Calculations on a He interstitial in Cu₅Ge₂ in Cmcm with r²SCAN yield a change in total magnetic moment of the cell on adding one He atom of 0.00 μ_B.